Computed values

| Crystal | Space group | Functional | Result |
|---|---|---|---|
| AuCu2Sc8 | C2/m | r2SCAN | volume of the conventional unit cell (Z = 2) 464.2 Å³; volume per atom 21.10 Å³ |
| RuSe2 | P4_2/mnm | PBEsol | conventional cell volume 118.9 Å³; number of formula units Z 2 |
| Ga2NP | P3m1 | r2SCAN | volume of the conventional unit cell 62.40 Å³; number of atoms in the cell 4 |
| YZnGaO4 | C2/m | r2SCAN | cell volume V (Z = 4) 342.2 Å³; volume per atom 12.22 Å³ |
| YPtSb | F-43m | PBEsol | unit cell volume (12 atoms) 278.2 Å³; volume per atom 23.18 Å³ |
| CuPt-ordered AlAs2Ga | R3m | LDA | volume of the unit cell (hexagonal axes) 267.3 Å³; number of formula units Z 3 |
| MoSe8Ti3 | P-3m1 | rev-vdW-DF2 | conventional cell volume 252.6 Å³; number of formula units Z 1 |
| InGa5Al2P6Sb2 | Pm | MACE-MPA-0+D3(BJ) (machine-learned potential) | volume of the unit cell 361.7 Å³; number of formula units Z 1 |
| Re2Rh | Cmcm | r²SCAN+rVV10 | cell volume V (12 atoms) 169.9 Å³ |
| Mn3Ni2O8 | C2/m | r²SCANh | unit cell volume 254.0 Å³; number of formula units Z 2 |
| AgAu5 | P-62m | LDA | cell volume 99.32 Å³; number of formula units Z 1 |
| Cu2HfO4Zn | P-3m1 | MACE-MPA-0 (machine-learned potential) | cell volume V (Z = 1) 104.9 Å³ |
| InAlN2 | Pna21 | PET-OMAD-S+D3(BJ) (machine-learned potential) | cell volume V (16 atoms) 200.0 Å³ |
| ScAlN2 | P4/nmm | PBEsol | volume of the conventional unit cell 79.01 Å³; number of formula units Z 2; volume per atom 9.877 Å³ |
| Ga4IrNiSr2 | Pm | r2SCAN | unit cell volume 166.3 Å³; number of atoms in the cell 8 |
| Al3FePt4 | P3m1 | PBEsol | cell volume V 114.8 Å³; number of formula units Z 1 |
| InAl2P3 | P3m1 | AM05 | volume of the conventional unit cell (6 atoms) 133.1 Å³ |
| Cd23Hg8ReTe32 | P-42m | r²SCAN+rVV10 | unit cell volume 2211 Å³; number of formula units Z 1 |
| GaNiSc2 | P4/mmm | r2SCAN | volume of the conventional unit cell (4 atoms) 68.60 Å³ |
| AlAs3In5P3 | Cm | r2SCAN | volume of the unit cell (Z = 2) 626.1 Å³; volume per atom 26.09 Å³ |
| KAg2PCl6 | R3 | PBEsol | conventional cell volume (hexagonal axes) 809.2 Å³; number of formula units Z 3 |
| AgAu3Zn4 | R-3m | PBEsol | conventional cell volume (hexagonal axes) 366.4 Å³; number of atoms in the cell 24 |
| NbTi3N4 | Pmmm | MACE-MPA-0 (machine-learned potential) | volume of the unit cell (Z = 1) 78.99 Å³; volume per atom 9.874 Å³ |
| cubic F2Pb | - | PBEsol | cell volume (Z = 4) 204.5 Å³ |